{"compound": "monoclinic GeSiAs2O", "space_group": "Cc, #9", "method": "GGA-PBEsol", "unit cell volume (Z = 4) [Å³]": 408.0}
{"compound": "monoclinic Cu4Ga3BTe8", "space_group": "C2, #5", "method": "r²SCAN+rVV10", "unit cell volume [Å³]": 817.3, "number of formula units Z": 2, "volume per atom [Å³]": 25.54}
{"compound": "monoclinic MgCd3Zn4O8", "space_group": "Cm, #8", "method": "MACE-MPA-0 (machine-learned potential)", "unit-cell volume [Å³]": 445.7, "number of atoms in the cell": 32, "volume per atom [Å³]": 13.93}
{"compound": "monoclinic BaLa5Bi6", "space_group": "C2/m, #12", "method": "r²SCAN+rVV10", "cell volume [Å³]": 903.1, "number of formula units Z": 2}
{"compound": "monoclinic Ga5AlAs6", "space_group": "Cm, #8", "method": "SevenNet-0 (machine-learned potential)", "cell volume [Å³]": 569.8, "number of atoms in the cell": 24}
{"compound": "monoclinic B2C18O4F12", "space_group": "P21/c, #14", "method": "r²SCAN", "cell volume V (72 atoms) [Å³]": 846.0}
{"compound": "orthorhombic Pd5Sn2", "space_group": "Ibam, #72", "method": "r²SCAN", "volume of the unit cell [Å³]": 469.6, "number of atoms in the cell": 28}
{"compound": "rhombohedral ScTi2B6", "space_group": "R-3m, #166", "method": "r²SCAN", "volume of the conventional unit cell (hexagonal axes) [Å³]": 242.5, "number of formula units Z": 3}